Calculated properties

| formula | space group | functional | K<sub>0</sub> [GPa] |
|---|---|---|---|
| In<sub>4</sub>PAs<sub>2</sub>Sb | P-42m, #111 | DFT (PBEsol) | 54 |
| Lu<sub>4</sub>Au<sub>3</sub>Li | P4/mmm, #123 | PET-OMat-S (machine-learned potential) | 62 |
| Tl<sub>2</sub>Te<sub>3</sub> | C2/c, #15 | r2SCAN+rVV10 | 26 |
| Hf<sub>3</sub>Mn<sub>3</sub>Ge<sub>2</sub>Si | P-62m, #189 | DFT (r2SCAN) | 136 |
| Nd<sub>2</sub>Ni<sub>2</sub>Al | Immm, #71 | DFT (r2SCAN) | 85 |
| TaNb<sub>14</sub>In | P4/mmm, #123 | DFT (r2SCAN) | 170 |
| NdPt<sub>3</sub>Be<sub>2</sub> | Cmmm, #65 | DFT (r2SCAN) | 160 |
| YZn<sub>8</sub>Co<sub>15</sub>S<sub>32</sub> | R-3m, #166 | DFT (r2SCAN) | 111 |
| Cs<sub>3</sub>Re<sub>3</sub>S<sub>4</sub>I<sub>4</sub> | Fm-3m, #225 | r2SCAN+rVV10 | 12 |
| Al<sub>2</sub>PAs | R3m, #160 | PET-MAD-S 1.6+D3(BJ) (machine-learned potential) | 75 |
| TiCu2P | I41/amd | DFT (r2SCAN) | 168 |
| DyEr6S8 | Fm-3m | DFT (r2SCAN) | 93 |
| NiVF6 | P-1 | r2SCAN+U | 32 |
| KBaTiTaO<sub>6</sub> | R3m, #160 | DFT (r2SCAN) | 130 |
| Cu<sub>3</sub>MnTe<sub>2</sub>S<sub>2</sub> | Cmm2, #35 | DFT (r2SCAN) | 36 |
| Au<sub>4</sub>Cd<sub>10</sub>As | R-3m, #166 | DFT (r2SCAN) | 69 |
| Y<sub>3</sub>Cu<sub>2</sub>Au | P4/mmm, #123 | DFT (r2SCAN) | 81 |
| Ba<sub>2</sub>Ca<sub>4</sub>TiO<sub>8</sub> | I4/mmm, #139 | rigid-ion Morse (force field) | 78 |
| RaCr<sub>2</sub>VO<sub>6</sub> | Cmc2<sub>1</sub>, #36 | r2SCAN+U | 105 |
| Nb5B6 | Cmmm | r2SCAN+rVV10 | 283 |
| monoclinic C14H6AgN7O3 | No. 8 | r2SCAN+rVV10 | 15 |
| La2Pd2GeAs | P-6m2 | DFT (r2SCAN) | 95 |
| MgPbF<sub>6</sub> | Fm-3m, #225 | DFT (PBEsol) | 69 |
| BaCa<sub>2</sub>ZnS<sub>4</sub> | Cmcm, #63 | DFT (r2SCAN) | 55 |